Calculated properties

Calculations on cadmium gold fluoride (CdAuF5) [#2] (-2.25% (001) biaxial strain) with r2SCAN meta-GGA yield an average volume per atom of 15.7 Å3/atom.
With r2SCAN meta-GGA, we obtain for cobalt indium tantalum sulfide (CoInTaS3) [#11] a fractional change in magnetic moment per fractional change in volume of 0.56 and a bulk modulus B of 31.4 GPa.
Calculations on FeOF [#62] with r²SCAN+U yield a dE_g/dP of 6.5 meV/GPa, a theoretical derivative of the band gap with respect to ln V of -0.65 eV, a theoretical volume deformation potential of the minimum direct band gap of -0.42 eV, a fractional change in magnetic moment per fractional change in volume of 0.10 and a bulk modulus B of 99.4 GPa.
With r2SCAN meta-GGA, we obtain for SrAgScSe3 [P21/m] a vib. free energy (50 K) of 23 meV atom⁻¹, a vib. free energy (100 K) of 18 meV atom⁻¹, a vib. free energy (200 K) of -7 meV atom⁻¹, a vib. free energy (298 K) of -43 meV atom⁻¹, a vib. free energy (600 K) of -197 meV atom⁻¹ and a vib. free energy (1000 K) of -461 meV atom⁻¹.
With r²SCAN with HSE06 band edges, we obtain for zirconium substituting for scandium (ZrSc) in thortveitite-type Sc2Si2O7 (remark: further charges may be stable) a zero-phonon line energy E_ZPL for capture of a hole by the defect with charge 0 of 5.32 eV, a dFC (hole capture, initial charge state 0) of 0.85 eV, an avg. phonon energy (h⁺ capture at q = 0) of 88 meV, a lower limit on the Huang–Rhys factor for hole capture by a center of charge 0 of 9.6, a classical barrier for nonradiative hole capture in charge state 0 of 5.90 eV and a photoluminescence peak energy for radiative recombination of a valence-band hole with the defect in charge state 0 of 4.47 eV.
Calculations on barium magnesium arsenide (Ba2MgAs2) [#36] with r²SCAN+rVV10 yield an average volume per atom of 32.2 Å3/atom.
With r2SCAN meta-GGA, we obtain for the Ti-Co-Pt-Al compound TiCoPtAl [#216] an average QTAIM atomic volume of Ti of 9.2 Å3, an average QTAIM atomic volume of Co of 14.6 Å3, an average QTAIM atomic volume of Pt of 25.8 Å3 and an average QTAIM atomic volume of Al of 6.2 Å3.
Calculations on francium palladium chloride (Fr2PdCl5) [#123] with r²SCAN+rVV10 yield an average volume per atom of 33.4 Å3/atom.
Calculations on the (001) surface of Na2Cu2ZrS4 [C2/m] (6.5 Å film) with HSE06 hybrid DFT yield a mean nearest-neighbor separation of 2.450 Å, a film thickness measured between the outermost atomic centers of 4.781 Å and a shortest nearest-neighbor distance of 2.293 Å.
With r2SCAN meta-GGA, we obtain for copper scandium tin selenide (CuScSnSe3) [#11] an average volume per atom of 22.6 Å3/atom.
Calculations on Ca3Ag2Zn9 [Immm] with r2SCAN meta-GGA yield an interband contribution to ε2 at 3 eV of 7.7 and an interband contribution to ε2 at 5 eV of 4.3.
With r²SCAN+U, we obtain for copper magnesium cobalt oxide (CuMg14CoO16) [#47] an average QTAIM atomic volume of Cu of 8.8 Å3, an average QTAIM atomic volume of Mg of 4.5 Å3, an average QTAIM atomic volume of Co of 8.8 Å3 and an average QTAIM atomic volume of O of 13.7 Å3.
With r2SCAN meta-GGA, we obtain for the Ca-Ni-Zn compound Ca2Ni5Zn12 [#166] a resistivity–mean free path product along the worst axis of 19.2 ×10⁻¹⁶ Ω m².
With r²SCAN+rVV10, we obtain for yttrium cobalt boride (YCoB) [#129] a net magnetization of 0.00 Bohr magnetons per atom.
Calculations on lithium lead plutonium oxide (LiPbPuO5) [#15] with r²SCAN+U yield a mean atoms-in-molecules (AIM) charge on Li of 0.91 e, a mean atoms-in-molecules (AIM) charge on Pb of 1.49 e, a mean atoms-in-molecules (AIM) charge on Pu of 2.77 e and a mean atoms-in-molecules (AIM) charge on O of -1.03 e.
Calculations on the Zr-Au-Al compound ZrAuAl2 [#123] with r2SCAN meta-GGA yield an elastic stiffness constant C11 of 208 GPa, an elastic stiffness constant C12 of 98.8 GPa, an elastic stiffness constant C13 of 85.4 GPa, an elastic stiffness constant C33 of 197 GPa, an elastic stiffness constant C44 of 78.2 GPa and an elastic stiffness constant C66 of 79.1 GPa.
Calculations on ordered Cd0.8Zn0.2S [#160] with WC yield an average electron effective mass of 0.12 m_e.
Calculations on strontium zinc nitride (Sr2ZnN2) [#139] with r2SCAN meta-GGA yield a specific heat at constant volume at 298 K of 0.401 J g⁻¹ K⁻¹.
Calculations on LiCa4B3N6 [#229] with r2SCAN meta-GGA yield an E_form of -1.35 eV atom⁻¹.
With r²SCAN+rVV10, we obtain for rubidium thallium hafnium selenide (RbTlHfSe3) [#11] an E_form of -1.30 eV atom⁻¹.
Calculations on the (021) face of sodium platinum selenide (Na2PtSe2) [#36] with r²SCAN+rVV10 yield a surface formation energy of 0.51 J m⁻².
With r2SCAN meta-GGA, we obtain for the U-Ni-Ga compound U4Ni11Ga20 [#12] a DOS(EF) (with SOC) of 0.49 per eV per atom.
With r2SCAN meta-GGA, we obtain for potassium protactinium neptunium nitride (K3Pa2NpN6) [#12] a cohesive energy of the solid of 5.32 eV atom⁻¹, a density of 7.06 g cm⁻³ and a spin-orbit-corrected formation energy per atom of -1.317 eV atom⁻¹.
With r2SCAN meta-GGA, we obtain for the Ti-Ni-Al compound Ti2NiAl [#139] (remark: With all its spins parallel, the crystal lies 22 meV per spin above this order in r2SCAN, which is far less than in the model. So its spins don't follow the model, and none of these values can be relied on) a Neel temperature of 256 K, a T_ord (mean field) of 337 K, a θCW of -137 K, an energy span of the magnon dispersion of 183 meV, a maximum magnon propagation speed of 52 km/s and a slowest spin-wave velocity vsw of 20 km/s.
With r2SCAN meta-GGA, we obtain for rubidium mercury fluoride (Rb6Hg3F14) [#143] an E_hull of 62 meV atom⁻¹, a cohesive energy of the solid of 2.97 eV atom⁻¹, a density of 4.49 g cm⁻³ and a spin-orbit-corrected formation energy per atom of -2.181 eV atom⁻¹.
Calculations on nickel rhodium selenide (Ni3RhSe8) [#164] with r²SCAN+rVV10 yield an average volume per atom of 18.5 Å3/atom.
Calculations on the vacancy–beryllium complex (VGa–BeGa) in β-Ga2O3 [#12] with HSE06 hybrid DFT (remark: Be_Ga–v_Ga(0) can rearrange into a lower defect; Be_Ga–v_Ga can rearrange into a lower defect) yield a (0/2-) CTL above the VBM of 1.69 eV and a (0/2-) CTL below the CBM of 2.49 eV.
Calculations on the (010) face of platinum nickel germanide (PtNiGe2) [#11] (9.0 Å thick) with DFT (PBEsol) yield a work function Φ of 4.86 eV.
With r2SCAN meta-GGA, we obtain for the Sr-Ag-Zn compound Sr2AgZn [#225] a mean atoms-in-molecules (AIM) charge on Sr of 1.26 e, a mean atoms-in-molecules (AIM) charge on Ag of -1.36 e and a mean atoms-in-molecules (AIM) charge on Zn of -1.15 e.
Calculations on samarium chromium oxide (SmCrO4) [#98] with r²SCAN+U yield an effective hole mass parallel to the ab plane of 16 m_e and a hole effective mass along the c axis of 3.5 m_e.
Calculations on FeNi6Zn2 [P-62m] with r2SCAN meta-GGA yield a resistivity–mean free path product along the worst axis of 14.8 ×10⁻¹⁶ Ω m² and a current spin polarisation P of 55 %.
With r²SCAN+U, we obtain for sodium titanium vanadium chloride (NaTiVCl6) [#15] a density-of-states mass of conduction electrons of 8.2 m_e, an effective conduction band density of states (300 K) of 5.8e+20 cm⁻³, a gap to the next-higher conduction band in the same spin channel of 0.00 eV, an energy of the opposite-spin conduction band minimum above the CBM of 0.66 eV, an effective mass of holes of 17 m_e and a density of states effective mass of holes of 8.4 m_e.